DFT results

Crystal  Symmetry  Method  Result
monoclinic EuMg4Sb4Sr  P2/m, #10  PBEsol+U  unit cell volume 294.0 Å³; number of formula units Z 1; volume per atom 29.40 Å³
monoclinic Ca2GaPd6  C2/m, #12  PET-MAD-S 1.6 (machine-learned potential)  unit cell volume 325.2 Å³; number of atoms in the cell 18
cubic Pt2ScY  Fm-3m, #225  r2SCAN+SOC  unit cell volume 310.9 Å³; number of formula units Z 4
Mg3ZnO4  Imm2  PBEsol  unit cell volume 177.9 Å³; number of formula units Z 2; volume per atom 11.12 Å³
orthorhombic Ag3Al2Mg  Immm, #71  r²SCAN  unit cell volume 398.2 Å³; number of formula units Z 4
Ag  -  PBEsol  unit cell volume 66.50 Å³; number of atoms in the cell 4
tetragonal Ag4Sr  I4/mmm, #139  AM05  unit cell volume (10 atoms) 226.8 Å³; volume per atom 22.68 Å³
orthorhombic NiV11  Immm, #71  HSE06  unit cell volume (24 atoms) 306.3 Å³